First-principles data

Compound  Symmetry  Theory  Remark  ω_max(Γ) [cm-1]
Mo3Ir2NiSi3  P3m1  DFT (PBEsol)  without LO-TO splitting  360
orthorhombic NaCHN₄·H₂O  Pmma  r2SCAN+rVV10  without LO-TO splitting  3384